r2SCAN run on ScCo4Sn in #216 finished: site-projected magnetic moment of Sc = -0.30 μB, site-projected magnetic moment of Co = 1.93 μB, site-projected magnetic moment of Sn = 0.08 μB
r2SCAN run on CaMg2Ag in #63, (001) facet, Mg-terminated, with CaAg beneath finished: work function = 3.33 eV